First-principles data

1. Al2In2PAs3 [C2/m], +3.6% biaxial strain in the (001) plane: CHGNet 0.3.0 (machine-learned potential) energy relative to the unstrained cell 22.70 meV/atom, mean in-plane stress, positive in tension 2.372 GPa
2. Co2O(PO4) [C2/c]: r2SCAN+U shifted to the HSE06 gap calculated onset above band gap 0.04 eV, onset of direct absorption at 10 per μm 2.40 eV, direct absorption at 589 nm 0.00 per μm, efficiency of an ideal solar cell 0.5 μm thick by direct absorption 15.6 %
3. YScGeO5 [C2/c]: DFT-r2SCAN field gradient Vzz (Y) 19.1 ×10²¹ V/m², field gradient's asymmetry (Y) 0.75, field gradient Vzz (Sc) -7.94 ×10²¹ V/m², field gradient's asymmetry (Sc) 0.41, quadrupole coupling size (Sc) 42.2 MHz, highest NQR line (Sc) 8.89 MHz
4. Mg3Fe3(AsO4)4 [P21/c]: r2SCAN+U mean Bader basin volume (Mg) 5.1 Å³, mean Bader basin volume (Fe) 11.1 Å³, mean Bader basin volume (As) 7.7 Å³, mean Bader basin volume (O) 15.3 Å³
5. Ca2Zr7O16 [P-1]: DFT-r2SCAN bulk modulus 149 GPa
6. Bi2Cu2ScO4S2 [I4/mmm]: r2SCAN+rVV10 elastic constant (C11) 183 GPa, elastic constant (C12) 98.7 GPa, elastic constant (C13) 40.8 GPa, elastic constant (C33) 109 GPa, elastic constant (C44) 35.0 GPa, elastic constant (C66) 88.1 GPa
7. Cu4AlS4 [I-42m]: DFT-r2SCAN states at the Fermi level per eV per atom of its element (Cu 3d) 0.42, states at the Fermi level per eV per atom of its element (Al 3p) 0.014, states at the Fermi level per eV per atom of its element (S 3p) 0.42
8. Rb3KAu6S5 [P31m]: DFT-HSE06 calculated band gap 2.9 eV
9. U2N3H [C2/m]: DFT-r2SCAN volume 13 Å³ per atom
10. amorphous Zr84Ti11Hf5 oxide: r2SCAN+rVV10 (remark: a learned potential made the glass) density 5.549 g/cm³, Young's modulus 139.664 GPa, mean coordination of the cations 6.480, mean bond length 2.114 Å, formation energy -3.628 eV/atom
11. Zr6ZnO [P-1]: DFT-r2SCAN shear modulus 52.0 GPa, Young's modulus 135 GPa, Poisson ratio 0.30, density 6.67 g/cm³, hydrostatic bulk modulus 111 GPa, universal anisotropy index 0.88
12. tetragonal KN3 (100) on TiO2 (100) [P42/mnm], lattice match 2: r2SCAN+rVV10 with HSE06 band edges valence offset (film less substrate) 1.33 eV, conduction offset (film less substrate) 3.47 eV
13. Ca4MgAg [F-43m]: DFT-r2SCAN plasma frequency 2.57 eV, rms Fermi velocity 3.00 ×10⁵ m/s, resistivity times mean free path 23.7 ×10⁻¹⁶ Ω m²
14. Hf2AlN [R-3m]: MACE-MPA-0 (machine-learned potential) bulk modulus 164 GPa
15. Ta4Nb5In [P4/mmm]: DFT-r2SCAN electrons per atom (filled shells, In 5p) 2.3, band centre from the Fermi level (filled shells, In 5p) -2.80 eV
16. La4Ga2Ge5 [P2/m]: DFT-r2SCAN plasma frequency 2.90 eV, rms Fermi velocity 4.88 ×10⁵ m/s, resistivity times mean free path 30.8 ×10⁻¹⁶ Ω m², lowest plasma frequency 2.28 eV, highest plasma frequency 3.81 eV, resistivity times mean free path along best axis 20.5 ×10⁻¹⁶ Ω m²
17. Y2GaSn [P21/m]: DFT-r2SCAN elastic constant (C44) 69.4 GPa, elastic constant (C55) 47.3 GPa, elastic constant (C66) 41.5 GPa, elastic constant (C15) -12.3 GPa, elastic constant (C25) 8.1 GPa, elastic constant (C35) 0.0 GPa
18. MgHg2CdSe4 [I-42m]: HSE06+SOC undoped conductivity over relaxation time (600 K) 0.00017 ×10¹⁸ per Ω m s, undoped conductivity over relaxation time (900 K) 0.0090 ×10¹⁸ per Ω m s
19. Ba2TaS2Se2 [I4/mmm], (100) surface, 7.2 Å film: HSEsol (remark: doubtful) work function 3.1 eV
20. RaSrPd2O6 [P3m1]: PBEsol0 volume 15 Å³ per atom
21. CoSi4 [P3121], Fe incorporated on the Co sublattice (FeCo), 1 in 6: DFT-r2SCAN substitution energy 0.3 eV
22. SrAcAl(11-23) surface [P63/mmc]: DFT-r2SCAN surface energy 0.7 J/m²
23. RbTb(SeO4)2 [P-3]: DFT-r2SCAN mean electron effective mass 0.62 electron masses
24. Sc2Hf2N3 [C2/m]: DFT-r2SCAN shear modulus 131.3 GPa, Young's modulus 320 GPa
25. MgIr2Al [P4/mmm]: DFT-r2SCAN wavelength (dip in reflectance) 680 nm, reflectance (dip in reflectance) 40 %
26. ZrTiO4 [P2/c], Fe incorporated on the Zr sublattice (FeZr), in the growth that favours it most: r2SCAN with HSE06 band edges (remark: further charges may be stable) formation energy with Fermi level at valence band top (charge -2) 7.04 eV
27. Sn2SbTe [I41/amd]: r2SCAN+rVV10 width of hyperbolic range 0.18 eV, mean interband ε2 from 800 to 2500 nm 43
28. Sr0.75La0.25Al4 [I4/mmm], randomly substituted solid solution: DFT-r2SCAN mixing energy 1.9 meV/atom, interaction parameter 0.051 eV per shared site, density 3.15 g/cm³, volume above Vegard's law -0.1 %
29. α-AgGaO2 [R-3m], -2% uniaxial strain along [0001]: DFT-r2SCAN lowest optical phonon at the zone centre (negative if imaginary) 84.24 cm⁻¹
30. Mg6RhIn2 [P-62m]: DFT-r2SCAN field gradient Vzz (Rh) 1.18 ×10²¹ V/m², field gradient's asymmetry (Rh) 0.00, field gradient Vzz (In) 11.0 ×10²¹ V/m², field gradient's asymmetry (In) 0.00, quadrupole coupling size (In) 205 MHz, highest NQR line (In) 34.1 MHz
31. Y4Ni4In [C2/m]: DFT-r2SCAN field gradient Vzz (In) 6.41 ×10²¹ V/m², field gradient's asymmetry (In) 0.26, quadrupole coupling size (In) 120 MHz, highest NQR line (In) 19.8 MHz
32. NbIr [P4/mmm]: PBEsol+SOC electron phonon coupling lambda 0.88, three lowest branches share of lambda 70 %, superconducting temperature 5.9 K, superconducting temperature anisotropic 6.4 K, superconducting temperature by McMillan's formula 6.3 K, superconducting temperature by Allen and Dynes formula 6.6 K [lab value: NbIr (phase not stated): superconducting temperature 7.9 K]